DFT results

rhombohedral TiMoC2 (space group R3m) / r²SCAN+SOC / unit-cell volume (hexagonal axes) 123.2 Å³ / number of atoms in the cell 12